- Mg2IrCu in Fm-3m, no. 225: r2SCAN (remark: metallic, and in good metals electrons carry most of the heat) bulk over shear modulus 3.76, longitudinal sound speed 4.26 km/s, transverse sound speed 1.89 km/s, mean sound speed 2.13 km/s, Debye temperature 258 K, minimum lattice thermal conductivity 0.74 W/(m K)
- Ba2InGa2As4 in C2/m, no. 12: r2SCAN+rVV10 (remark: metallic, and in good metals electrons carry most of the heat) bulk over shear modulus 2.22, longitudinal sound speed 3.65 km/s, transverse sound speed 1.93 km/s, mean sound speed 2.16 km/s, Debye temperature 217 K, minimum lattice thermal conductivity 0.47 W/(m K)
- MgNb3Co8 in P3m1, no. 156: r2SCAN (remark: metallic, and in good metals electrons carry most of the heat) bulk over shear modulus 4.37, longitudinal sound speed 5.39 km/s, transverse sound speed 2.26 km/s, mean sound speed 2.55 km/s, Debye temperature 323 K, minimum lattice thermal conductivity 1.0 W/(m K)
- Ca8AuIn2 in C2/m: r2SCAN (remark: metallic, and in good metals electrons carry most of the heat) bulk over shear modulus 1.71, longitudinal sound speed 3.80 km/s, transverse sound speed 2.18 km/s, mean sound speed 2.42 km/s, Debye temperature 226 K, minimum lattice thermal conductivity 0.45 W/(m K)
- Mg4VPd15 in P4/mmm, no. 123: r2SCAN (remark: metallic, and in good metals electrons carry most of the heat) bulk over shear modulus 3.11, longitudinal sound speed 4.72 km/s, transverse sound speed 2.24 km/s, mean sound speed 2.52 km/s, Debye temperature 304 K, minimum lattice thermal conductivity 0.84 W/(m K)
- trinickel boride in I-4, no. 82: r2SCAN (remark: metallic, and in good metals electrons carry most of the heat) bulk over shear modulus 3.36, longitudinal sound speed 6.53 km/s, transverse sound speed 3.02 km/s, mean sound speed 3.40 km/s, Debye temperature 485 K, minimum lattice thermal conductivity 1.6 W/(m K)
- Sr2Pt3AlSi4 in P-4m2, no. 115: r2SCAN (remark: metallic, and in good metals electrons carry most of the heat) bulk over shear modulus 2.35, longitudinal sound speed 4.78 km/s, transverse sound speed 2.49 km/s, mean sound speed 2.78 km/s, Debye temperature 314 K, minimum lattice thermal conductivity 0.78 W/(m K)
- C4H2O4Pb in P21/c: r2SCAN+rVV10 bulk over shear modulus 1.73, longitudinal sound speed 3.02 km/s, transverse sound speed 1.72 km/s, mean sound speed 1.91 km/s, Debye temperature 252 K, minimum lattice thermal conductivity 0.70 W/(m K)
- SrCoNiAs2 in I-4m2, no. 119: r2SCAN (remark: metallic, and in good metals electrons carry most of the heat) bulk over shear modulus 1.80, longitudinal sound speed 4.45 km/s, transverse sound speed 2.51 km/s, mean sound speed 2.80 km/s, Debye temperature 316 K, minimum lattice thermal conductivity 0.76 W/(m K)
- Mg3PdCu2 in P-3m1, no. 164: r2SCAN (remark: metallic, and in good metals electrons carry most of the heat) bulk over shear modulus 2.32, longitudinal sound speed 4.93 km/s, transverse sound speed 2.58 km/s, mean sound speed 2.89 km/s, Debye temperature 345 K, minimum lattice thermal conductivity 0.91 W/(m K)
- Y4GaTeS2 in P2/m, no. 10: r2SCAN (remark: metallic, and in good metals electrons carry most of the heat) bulk over shear modulus 1.72, longitudinal sound speed 4.99 km/s, transverse sound speed 2.86 km/s, mean sound speed 3.17 km/s, Debye temperature 326 K, minimum lattice thermal conductivity 0.71 W/(m K)
- Pd7Al3 in C2/m, no. 12: r2SCAN (remark: metallic, and in good metals electrons carry most of the heat) bulk over shear modulus 2.84, longitudinal sound speed 5.20 km/s, transverse sound speed 2.54 km/s, mean sound speed 2.86 km/s, Debye temperature 350 K, minimum lattice thermal conductivity 0.97 W/(m K)